DFT results

With r2SCAN, we obtain for V<sub>6</sub>WCr<sub>5</sub> (Cmmm, orthorhombic) a conventional cell volume (Z = 2) of 311.5 Å³.
Calculations on YPtAg (Cmcm, orthorhombic) with vdW-DF3-opt2 yield a volume of the conventional unit cell of 242.0 Å³ and a number of atoms in the cell of 12.
With PBEsol, we obtain for K<sub>3</sub>H<sub>2</sub>Cl (P-3m1, trigonal) a unit cell volume (6 atoms) of 150.4 Å³.
With SevenNet-0 (machine-learned potential), we obtain for TiNbGe (Pmm2, orthorhombic) a cell volume V (6 atoms) of 101.7 Å³.
Calculations on Sr3MoS6 (C2/m) with PET-MAD-S 1.6 (machine-learned potential) yield a unit cell volume of 511.2 Å³, a number of formula units Z of 2 and a volume per atom of 25.56 Å³.
With AM05, we obtain for calcium magnesium silicide (CaMgSi) (Pnma, orthorhombic) a unit cell volume of 267.8 Å³ and a number of atoms in the cell of 12.
Calculations on ZnMnSn (P4/nmm) with HSE06 (remark: not the ground state) yield a unit cell volume (Z = 2) of 117.5 Å³.
With GFN1-xTB (tight binding), we obtain for In<sub>4</sub>GaP<sub>3</sub>As<sub>2</sub> (R3m, rhombohedral) a volume of the unit cell (hexagonal axes) of 778.8 Å³, a number of formula units Z of 3 and a volume per atom of 25.96 Å³.
Calculations on CaBe<sub>2</sub>Ge<sub>2</sub> (P4/nmm, tetragonal) with r2SCAN yield a cell volume V of 158.3 Å³ and a number of formula units Z of 2.
Calculations on NiNbO<sub>4</sub> (P2/c, monoclinic) with MACE-MPA-0 (machine-learned potential) yield a volume of the conventional unit cell (12 atoms) of 133.0 Å³.
Calculations on Ba<sub>3</sub>CuAu (C2/m, monoclinic) with r2SCAN+rVV10 yield a conventional cell volume (Z = 4) of 797.8 Å³.
Calculations on RbBiHgI<sub>6</sub> (P312, trigonal) with r2SCAN+rVV10 yield a unit cell volume (9 atoms) of 410.2 Å³ and a volume per atom of 45.58 Å³.
With r2SCAN, we obtain for Ti<sub>3</sub>Fe<sub>5</sub>P<sub>4</sub> (Pm, monoclinic) a cell volume (12 atoms) of 146.0 Å³.
Calculations on FeCoPBr (Pmm2) with rev-vdW-DF2 yield a volume of the unit cell of 68.84 Å³ and a number of formula units Z of 1.
Calculations on rhombohedral antimony (R-3m, rhombohedral) with PBE yield a unit cell volume (hexagonal axes) of 190.6 Å³, a number of atoms in the cell of 6 and a volume per atom of 31.77 Å³.
With r2SCAN, we obtain for Nb<sub>2</sub>MoMn (Pmma, orthorhombic) a unit-cell volume (8 atoms) of 128.4 Å³.